* rhombohedral MgCd3S2Se2 in R-3m: SevenNet-l3i5 (machine-learned potential) unit-cell volume (hexagonal axes, 24 atoms) 518.1 Å³
* orthorhombic Ta3Mo5 in Cmmm: r2SCAN unit-cell volume 262.2 Å³, number of formula units Z 2
* Hf6AlBi2 in P-62m: r2SCAN unit-cell volume (9 atoms) 200.1 Å³, volume per atom 22.23 Å³
* rhombohedral CsLaSTe in R3m: CHGNet 0.3.0 (machine-learned potential) unit-cell volume (hexagonal axes, Z = 3) 454.0 Å³, volume per atom 37.83 Å³
* half-Heusler TmNiBi: r2SCAN unit-cell volume 267.0 Å³, number of formula units Z 4
* Sb in Im-3m: PET-OMat-S (machine-learned potential) unit-cell volume (2 atoms) 54.54 Å³, volume per atom 27.27 Å³
* Ba3ScInN4 in P4/nmm: r2SCAN unit-cell volume 380.7 Å³, number of atoms in the cell 18, volume per atom 21.15 Å³
* cubic Rb2LiAsF6 in Fm-3m: r²SCAN+D3(BJ) unit-cell volume 576.6 Å³, number of formula units Z 4